{"compound": "Bi2SrTe4", "space_group": "R-3m, no. 166", "method": "r2SCAN+rVV10 shifted to the HSE06 gap", "theoretical absorption onset energy minus bandgap [eV]": 0.26, "lowest photon energy with direct absorption coefficient α_dir ≥ 10 μm⁻¹ [eV]": 1.82, "direct-transition absorption coefficient α(589 nm) [per μm]": 26, "ideal PCE at 0.5 μm absorber thickness (direct transitions only) [%]": 26.0}
{"compound": "ZnFeGeO4", "space_group": "P4122", "method": "r2SCAN+U shifted to the HSE06 gap", "theoretical absorption onset energy minus bandgap [eV]": 1.30, "lowest photon energy with direct absorption coefficient α_dir ≥ 10 μm⁻¹ [eV]": 4.51, "direct-transition absorption coefficient α(589 nm) [per μm]": 0.026, "ideal PCE at 0.5 μm absorber thickness (direct transitions only) [%]": 6.5}
{"compound": "CaH8Mg2Mn", "space_group": "P-3m1, no. 164", "method": "r2SCAN shifted to the HSE06 gap", "theoretical absorption onset energy minus bandgap [eV]": 0.51, "lowest photon energy with direct absorption coefficient α_dir ≥ 10 μm⁻¹ [eV]": 2.81, "direct-transition absorption coefficient α(589 nm) [per μm]": 0.00, "ideal PCE at 0.5 μm absorber thickness (direct transitions only) [%]": 5.4}
{"compound": "Br6Li2MnNa", "space_group": "P1, no. 1", "method": "r2SCAN+U+rVV10 shifted to the HSE06 gap", "theoretical absorption onset energy minus bandgap [eV]": 0.11, "lowest photon energy with direct absorption coefficient α_dir ≥ 10 μm⁻¹ [eV]": 1.57, "direct-transition absorption coefficient α(589 nm) [per μm]": 17, "ideal PCE at 0.5 μm absorber thickness (direct transitions only) [%]": 29.3}
{"compound": "Al2Po3", "space_group": "Imm2, no. 44", "method": "r2SCAN+rVV10 shifted to the HSE06 gap", "theoretical absorption onset energy minus bandgap [eV]": 0.58, "lowest photon energy with direct absorption coefficient α_dir ≥ 10 μm⁻¹ [eV]": 2.35, "direct-transition absorption coefficient α(589 nm) [per μm]": 4.4, "ideal PCE at 0.5 μm absorber thickness (direct transitions only) [%]": 14.0}
{"compound": "AsAuGe", "space_group": "C2, no. 5", "method": "r2SCAN shifted to the HSE06 gap", "theoretical absorption onset energy minus bandgap [eV]": 0.32, "lowest photon energy with direct absorption coefficient α_dir ≥ 10 μm⁻¹ [eV]": 1.10, "direct-transition absorption coefficient α(589 nm) [per μm]": 45, "ideal PCE at 0.5 μm absorber thickness (direct transitions only) [%]": 10.2}
{"compound": "Br2ILaNPu", "space_group": "C2/m, no. 12", "method": "r2SCAN+rVV10 shifted to the HSE06 gap", "theoretical absorption onset energy minus bandgap [eV]": 0.00, "lowest photon energy with direct absorption coefficient α_dir ≥ 10 μm⁻¹ [eV]": 2.96, "direct-transition absorption coefficient α(589 nm) [per μm]": 0.00, "ideal PCE at 0.5 μm absorber thickness (direct transitions only) [%]": 12.6}
{"compound": "Ag2F6Pu", "space_group": "Immm, no. 71", "method": "r2SCAN shifted to the HSE06 gap", "theoretical absorption onset energy minus bandgap [eV]": 0.11, "lowest photon energy with direct absorption coefficient α_dir ≥ 10 μm⁻¹ [eV]": 3.77, "direct-transition absorption coefficient α(589 nm) [per μm]": 0.00, "ideal PCE at 0.5 μm absorber thickness (direct transitions only) [%]": 7.6}
{"compound": "Y2Ti2O5Se2", "space_group": "I4/mmm", "method": "r2SCAN shifted to the HSE06 gap", "theoretical absorption onset energy minus bandgap [eV]": 0.80, "lowest photon energy with direct absorption coefficient α_dir ≥ 10 μm⁻¹ [eV]": 3.01, "direct-transition absorption coefficient α(589 nm) [per μm]": 1.3, "ideal PCE at 0.5 μm absorber thickness (direct transitions only) [%]": 12.2}
{"compound": "Ba9N12Nb2", "space_group": "P-1, no. 2", "method": "r2SCAN shifted to the HSE06 gap", "theoretical absorption onset energy minus bandgap [eV]": 0.10, "lowest photon energy with direct absorption coefficient α_dir ≥ 10 μm⁻¹ [eV]": 2.50, "direct-transition absorption coefficient α(589 nm) [per μm]": 0.00, "ideal PCE at 0.5 μm absorber thickness (direct transitions only) [%]": 16.3}
{"compound": "Ba2NiPoO6", "space_group": "C2/m", "method": "r2SCAN+U shifted to the HSE06 gap", "theoretical absorption onset energy minus bandgap [eV]": 0.34, "lowest photon energy with direct absorption coefficient α_dir ≥ 10 μm⁻¹ [eV]": 2.92, "direct-transition absorption coefficient α(589 nm) [per μm]": 0.00, "ideal PCE at 0.5 μm absorber thickness (direct transitions only) [%]": 11.7}
{"compound": "Hg2S3Zn", "space_group": "Cmc21, no. 36", "method": "r2SCAN shifted to the HSE06 gap", "theoretical absorption onset energy minus bandgap [eV]": 0.04, "lowest photon energy with direct absorption coefficient α_dir ≥ 10 μm⁻¹ [eV]": 2.69, "direct-transition absorption coefficient α(589 nm) [per μm]": 7.1, "ideal PCE at 0.5 μm absorber thickness (direct transitions only) [%]": 31.4}
{"compound": "PdAu2F6", "space_group": "P-1", "method": "r2SCAN+rVV10 shifted to the HSE06 gap", "theoretical absorption onset energy minus bandgap [eV]": 0.12, "lowest photon energy with direct absorption coefficient α_dir ≥ 10 μm⁻¹ [eV]": 2.58, "direct-transition absorption coefficient α(589 nm) [per μm]": 3.9, "ideal PCE at 0.5 μm absorber thickness (direct transitions only) [%]": 21.5}
{"compound": "CoO4PdZn", "space_group": "Imma, no. 74", "method": "r2SCAN+U shifted to the HSE06 gap", "theoretical absorption onset energy minus bandgap [eV]": 0.14, "lowest photon energy with direct absorption coefficient α_dir ≥ 10 μm⁻¹ [eV]": 1.82, "direct-transition absorption coefficient α(589 nm) [per μm]": 11, "ideal PCE at 0.5 μm absorber thickness (direct transitions only) [%]": 29.5}
{"compound": "BaGa2Te4", "space_group": "Cccm, no. 66", "method": "r2SCAN+rVV10 shifted to the HSE06 gap", "theoretical absorption onset energy minus bandgap [eV]": 1.19, "lowest photon energy with direct absorption coefficient α_dir ≥ 10 μm⁻¹ [eV]": 2.62, "direct-transition absorption coefficient α(589 nm) [per μm]": 0.13, "ideal PCE at 0.5 μm absorber thickness (direct transitions only) [%]": 7.6}
{"compound": "Ba2CrO5", "space_group": "C2/m, no. 12", "method": "r2SCAN shifted to the HSE06 gap", "theoretical absorption onset energy minus bandgap [eV]": 0.08, "lowest photon energy with direct absorption coefficient α_dir ≥ 10 μm⁻¹ [eV]": 2.87, "direct-transition absorption coefficient α(589 nm) [per μm]": 0.00, "ideal PCE at 0.5 μm absorber thickness (direct transitions only) [%]": 12.7}
{"compound": "In2S3", "space_group": "C2/m", "method": "r2SCAN shifted to the HSE06 gap", "theoretical absorption onset energy minus bandgap [eV]": 0.36, "lowest photon energy with direct absorption coefficient α_dir ≥ 10 μm⁻¹ [eV]": 3.13, "direct-transition absorption coefficient α(589 nm) [per μm]": 1.9, "ideal PCE at 0.5 μm absorber thickness (direct transitions only) [%]": 23.3}
{"compound": "AgP2ScSe6", "space_group": "P-31c, no. 163", "method": "r2SCAN+rVV10 shifted to the HSE06 gap", "theoretical absorption onset energy minus bandgap [eV]": 0.11, "lowest photon energy with direct absorption coefficient α_dir ≥ 10 μm⁻¹ [eV]": 2.60, "direct-transition absorption coefficient α(589 nm) [per μm]": 0.00, "ideal PCE at 0.5 μm absorber thickness (direct transitions only) [%]": 12.1}
{"compound": "CrMg14O16Zn", "space_group": "Pmmm, no. 47", "method": "r2SCAN+U shifted to the HSE06 gap", "theoretical absorption onset energy minus bandgap [eV]": 0.71, "lowest photon energy with direct absorption coefficient α_dir ≥ 10 μm⁻¹ [eV]": 2.94, "direct-transition absorption coefficient α(589 nm) [per μm]": 0.00, "ideal PCE at 0.5 μm absorber thickness (direct transitions only) [%]": 3.1}
{"compound": "CsRbK2OBr2", "space_group": "I4mm", "method": "r2SCAN+rVV10 shifted to the HSE06 gap", "theoretical absorption onset energy minus bandgap [eV]": 0.26, "lowest photon energy with direct absorption coefficient α_dir ≥ 10 μm⁻¹ [eV]": 4.76, "direct-transition absorption coefficient α(589 nm) [per μm]": 0.00, "ideal PCE at 0.5 μm absorber thickness (direct transitions only) [%]": 10.1}
{"compound": "Cl2EuH2Sr", "space_group": "P4mm, no. 99", "method": "r2SCAN shifted to the HSE06 gap", "theoretical absorption onset energy minus bandgap [eV]": 0.13, "lowest photon energy with direct absorption coefficient α_dir ≥ 10 μm⁻¹ [eV]": 3.58, "direct-transition absorption coefficient α(589 nm) [per μm]": 0.00, "ideal PCE at 0.5 μm absorber thickness (direct transitions only) [%]": 6.7}
{"compound": "Cl6RbRu", "space_group": "R-3m, no. 166", "method": "r2SCAN+rVV10 shifted to the HSE06 gap", "theoretical absorption onset energy minus bandgap [eV]": 0.20, "lowest photon energy with direct absorption coefficient α_dir ≥ 10 μm⁻¹ [eV]": 2.04, "direct-transition absorption coefficient α(589 nm) [per μm]": 28, "ideal PCE at 0.5 μm absorber thickness (direct transitions only) [%]": 24.0}
{"compound": "FeLi4Mn3O8", "space_group": "R-3m, no. 166", "method": "r2SCAN+U shifted to the HSE06 gap", "theoretical absorption onset energy minus bandgap [eV]": 0.09, "lowest photon energy with direct absorption coefficient α_dir ≥ 10 μm⁻¹ [eV]": 2.14, "direct-transition absorption coefficient α(589 nm) [per μm]": 4.7, "ideal PCE at 0.5 μm absorber thickness (direct transitions only) [%]": 18.2}
{"compound": "Cl8Pa2Se", "space_group": "C2/m, no. 12", "method": "r2SCAN+rVV10 shifted to the HSE06 gap", "theoretical absorption onset energy minus bandgap [eV]": 0.07, "lowest photon energy with direct absorption coefficient α_dir ≥ 10 μm⁻¹ [eV]": 2.79, "direct-transition absorption coefficient α(589 nm) [per μm]": 0.00, "ideal PCE at 0.5 μm absorber thickness (direct transitions only) [%]": 8.2}
{"compound": "Cs3Na2P3Sn", "space_group": "Cmce, no. 64", "method": "r2SCAN+rVV10 shifted to the HSE06 gap", "theoretical absorption onset energy minus bandgap [eV]": 0.16, "lowest photon energy with direct absorption coefficient α_dir ≥ 10 μm⁻¹ [eV]": 2.56, "direct-transition absorption coefficient α(589 nm) [per μm]": 0.95, "ideal PCE at 0.5 μm absorber thickness (direct transitions only) [%]": 18.9}
{"compound": "Na3Sc3MoO8", "space_group": "C2/m", "method": "r2SCAN+U shifted to the HSE06 gap", "theoretical absorption onset energy minus bandgap [eV]": 1.72, "lowest photon energy with direct absorption coefficient α_dir ≥ 10 μm⁻¹ [eV]": 4.21, "direct-transition absorption coefficient α(589 nm) [per μm]": 0.061, "ideal PCE at 0.5 μm absorber thickness (direct transitions only) [%]": 1.8}
{"compound": "Cr2K2Se6Ti", "space_group": "C2/m, no. 12", "method": "r2SCAN+rVV10 shifted to the HSE06 gap", "theoretical absorption onset energy minus bandgap [eV]": 0.20, "lowest photon energy with direct absorption coefficient α_dir ≥ 10 μm⁻¹ [eV]": 1.55, "direct-transition absorption coefficient α(589 nm) [per μm]": 12, "ideal PCE at 0.5 μm absorber thickness (direct transitions only) [%]": 27.5}
{"compound": "AgCl6FeK2", "space_group": "P21/c, no. 14", "method": "r2SCAN+U+rVV10 shifted to the HSE06 gap", "theoretical absorption onset energy minus bandgap [eV]": 0.29, "lowest photon energy with direct absorption coefficient α_dir ≥ 10 μm⁻¹ [eV]": 2.55, "direct-transition absorption coefficient α(589 nm) [per μm]": 0.00, "ideal PCE at 0.5 μm absorber thickness (direct transitions only) [%]": 11.9}
{"compound": "PdUCl6", "space_group": "C2/m", "method": "r2SCAN+rVV10 shifted to the HSE06 gap", "theoretical absorption onset energy minus bandgap [eV]": 0.00, "lowest photon energy with direct absorption coefficient α_dir ≥ 10 μm⁻¹ [eV]": 1.84, "ideal PCE at 0.5 μm absorber thickness (direct transitions only) [%]": 26.4}
{"compound": "Cl6CuOsTl", "space_group": "C2, no. 5", "method": "r2SCAN+rVV10 shifted to the HSE06 gap", "theoretical absorption onset energy minus bandgap [eV]": 0.08, "lowest photon energy with direct absorption coefficient α_dir ≥ 10 μm⁻¹ [eV]": 1.02, "ideal PCE at 0.5 μm absorber thickness (direct transitions only) [%]": 24.9}
{"compound": "Cr2MoO8Pa", "space_group": "C2, no. 5", "method": "r2SCAN+U shifted to the HSE06 gap", "theoretical absorption onset energy minus bandgap [eV]": 0.44, "lowest photon energy with direct absorption coefficient α_dir ≥ 10 μm⁻¹ [eV]": 3.16, "direct-transition absorption coefficient α(589 nm) [per μm]": 0.33, "ideal PCE at 0.5 μm absorber thickness (direct transitions only) [%]": 15.4}
{"compound": "CaCrGe2O6", "space_group": "P21/c, no. 14", "method": "r2SCAN+U shifted to the HSE06 gap", "theoretical absorption onset energy minus bandgap [eV]": 0.39, "lowest photon energy with direct absorption coefficient α_dir ≥ 10 μm⁻¹ [eV]": 5.64, "direct-transition absorption coefficient α(589 nm) [per μm]": 0.056, "ideal PCE at 0.5 μm absorber thickness (direct transitions only) [%]": 12.2}